compound & symmetry & functional & result \\
\hline
Ag4RhF7 & F-43m & r2SCAN + spin-orbit coupling & valence-band split-off energy 0.21 eV; valence-band spin splitting 7 meV; energy separation of the spin-split conduction bands 0.00 meV \\
Ga$_{2}$SbP & I-42d, #122 & r2SCAN + spin-orbit coupling & valence-band split-off energy 0.40 eV; valence-band spin splitting 2 meV; linear spin-splitting coefficient for holes 0.18 eV Å; energy separation of the spin-split conduction bands 3 meV; spin-splitting strength α in the conduction band 0.37 eV Å \\
Rb$_{3}$NbSe$_{4}$ & I-43m, #217 & r2SCAN + spin-orbit coupling & valence-band split-off energy 0.18 eV; valence-band spin splitting 0.00 meV; energy separation of the spin-split conduction bands 0.00 meV \\
SnGe$_{2}$Si & I-42d, #122 & r2SCAN + spin-orbit coupling & valence-band split-off energy 0.31 eV; valence-band spin splitting 0.00 meV; linear spin-splitting coefficient for holes 0.12 eV Å; energy separation of the spin-split conduction bands 0.00 meV \\
Li$_{2}$BaCl$_{4}$ & I-42d, #122 & r2SCAN + spin-orbit coupling & valence-band split-off energy 0.12 eV; valence-band spin splitting 0.00 meV; energy separation of the spin-split conduction bands 0.00 meV \\
LiCu$_{3}$TiSe$_{4}$ & P-43m, #215 & r2SCAN + spin-orbit coupling & valence-band split-off energy 0.039 eV; valence-band spin splitting 0.00 meV; energy separation of the spin-split conduction bands 0.00 meV \\
PbFCl-type LaSeF & - & r2SCAN + spin-orbit coupling & valence-band split-off energy 0.44 eV; valence-band spin splitting 0.00 meV; linear spin-splitting coefficient for holes 0.00 eV Å; energy separation of the spin-split conduction bands 0.00 meV; spin-splitting strength α in the conduction band 0.00 eV Å \\
LiCu2PSe4 & I-42m & r2SCAN + spin-orbit coupling & valence-band split-off energy 0.13 eV; valence-band spin splitting 0.00 meV; linear spin-splitting coefficient for holes 0.08 eV Å; energy separation of the spin-split conduction bands 0.00 meV; spin-splitting strength α in the conduction band 0.05 eV Å \\
Na$_{2}$CdTeS & P3m1, #156 & r2SCAN + spin-orbit coupling & valence-band split-off energy 0.59 eV; valence-band spin splitting 0.00 meV; energy separation of the spin-split conduction bands 8 meV; spin-splitting strength α in the conduction band 0.46 eV Å \\
CdZn$_{3}$Te$_{4}$ & P-43m, #215 & r2SCAN + spin-orbit coupling & valence-band split-off energy 0.85 eV; valence-band spin splitting 0.00 meV; energy separation of the spin-split conduction bands 0.00 meV \\
Sr3Ca3SnS8 & R-3m & r2SCAN + spin-orbit coupling & valence-band split-off energy 0.10 eV; valence-band spin splitting 0.00 meV; linear spin-splitting coefficient for holes 0.00 eV Å; energy separation of the spin-split conduction bands 0.00 meV; spin-splitting strength α in the conduction band 0.00 eV Å \\